Computed values

Sn$_{2}$CdTe$_{3}$ (Fmmm) / PBEsol / unit cell volume (Z = 4) 711.4 Å³
C10H10O4Se2 (P-1) / HSE06+D3 / unit cell volume (26 atoms) 273.7 Å³ / volume per atom 10.53 Å³